According to hybrid DFT (HSE06), the Co-Rh-Pt compound CoRh<sub>2</sub>Pt (I-4m2) (remark: doubtful) has an enthalpy of formation of -0.23 eV/atom.

According to DFT (r2SCAN), NaPtRhO4 (Imma) has a shortest Pt–O distance of 2.04 Å, a shortest Rh–O distance of 2.05 Å and a shortest Na–O distance of 2.21 Å.

At the DFT (r2SCAN) level, palladium aluminum germanide (Pd<sub>5</sub>AlGe) (P4/mmm) shows a shear modulus μ of 63.1 GPa, a Young's modulus E of 169 GPa, a ν of 0.34, a crystal density of 9.81 g/cc, a bulk modulus under hydrostatic loading of 171 GPa and a universal anisotropic index of 0.48.

At the DFT (r2SCAN) level, barium zinc beryllium fluoride (BaZnBe<sub>2</sub>F<sub>8</sub>) (C2/m) shows a barium 5p occupation number per atom of 5.9, an occupied Ba 5p band center relative to the valence band maximum of -9.34 eV, a zinc 3d occupation number per atom of 10, an occupied Zn 3d band center relative to the valence band maximum of -2.29 eV, a fluorine 2p occupation number per atom of 5.7 and an occupied F 2p band center relative to the valence band maximum of -2.34 eV.

At the DFT (r2SCAN) level, the B19 IrMo(011) surface (Pmma) shows an electron work function of 4.63 eV.

According to DFT (r2SCAN), scandium cobalt tin boride (Sc<sub>2</sub>Co<sub>5</sub>SnB<sub>2</sub>) (P4/mbm) has a main component V<sub>zz</sub> of the EFG tensor at Sc of -1.89 ×10²¹ V/m², an EFG asymmetry parameter η at the Sc site of 0.01, a size of the Sc NMR quadrupolar coupling C<sub>Q</sub> of 10.1 MHz, a highest nuclear quadrupole resonance frequency of scandium of 2.16 MHz, a main component V<sub>zz</sub> of the EFG tensor at Sn of 12.1 ×10²¹ V/m² and an EFG asymmetry parameter η at the Sn site of 0.00.

According to r²SCAN+rVV10, copper gold gallium telluride (CuAu<sub>3</sub>Ga<sub>4</sub>Te<sub>8</sub>) (P-4) has an average volume per atom of 28.9 Å3/atom.

At the AM05 level, CuS (P63mc) (-2.4% biaxial strain in the (0001) plane) shows a mean density of states in a window of roughly ±0.4 eV centred on E<sub>F</sub> of 0.746 states/eV per atom.

At the r²SCAN+rVV10 shifted to the HSE06 gap level, C<sub>16</sub>H<sub>16</sub>O<sub>2</sub>S (P-1) shows a static index of refraction (electronic only) of 1.83, an electronic dielectric constant of 3.33, a 589 nm refractive index of 1.89, a long-wavelength Δn of 0.273, a Δn(589 nm) of 0.326 and an Abbe number (ν<sub>d</sub>) of 16.

At the PET-OMAD-S (machine-learned potential) level, molybdenum phosphide (MoP<sub>2</sub>) (Cmc2<sub>1</sub>) (+1.5% uniaxial strain along [100], other dimensions held) shows an energy relative to the unstrained structure of 2.527 meV per atom and an axial stress under uniaxial loading (tensile positive) of 3.724 GPa.

According to PET-OMat-S (machine-learned potential), Hf2Zr2Al3 (P6/mmm) has a G<sub>VRH</sub> of 68.90 GPa, a polycrystalline Young's modulus (Hill) of 169.1 GPa, an elastic stiffness coefficient c<sub>11</sub> of 202.1 GPa, an elastic stiffness coefficient c<sub>12</sub> of 59.50 GPa, an elastic stiffness coefficient c<sub>13</sub> of 55.03 GPa and an elastic stiffness coefficient c<sub>33</sub> of 187.3 GPa.

According to DFT (r2SCAN), PtNa<sub>2</sub>Cl<sub>2</sub>F<sub>4</sub> (C2/m) has a platinum 5d occupation number per atom of 7.6, an occupied Pt 5d band center relative to the valence band maximum of -3.35 eV, a chlorine 3p occupation number per atom of 5.4, an occupied Cl 3p band center relative to the valence band maximum of -1.74 eV, a fluorine 2p occupation number per atom of 5.6 and an occupied F 2p band center relative to the valence band maximum of -3.56 eV.

According to r²SCAN+rVV10, potassium bismuth neptunium sulfide (K<sub>3</sub>Bi<sub>2</sub>NpS<sub>6</sub>) (C2/m) has an enthalpy of formation of -1.29 eV/atom.

At the hybrid DFT (HSE06) level, the Sr-Zn-Bi compound SrZn<sub>2</sub>Bi<sub>2</sub> (Fmmm) shows a calculated electronic band gap E<sub>g</sub> with SOC included of 0.00 eV.

According to r²SCAN+rVV10 with HSE06 band edges, the ZnGa<sub>2</sub>O<sub>4</sub> (110)/SrN<sub>6</sub> (011) interface has a barrier height for holes going from ZnGa<sub>2</sub>O<sub>4</sub> to SrN<sub>6</sub> of -0.458 eV and a barrier height for electrons going from SrN<sub>6</sub> to ZnGa<sub>2</sub>O<sub>4</sub> of -0.953 eV.

At the DFT (r2SCAN) level, the Ca-Pt-Al compound CaPt<sub>2</sub>Al<sub>9</sub> (I4<sub>1</sub>/amd) shows a shortest Pt–Al distance of 2.60 Å and a shortest Ca–Al distance of 3.32 Å.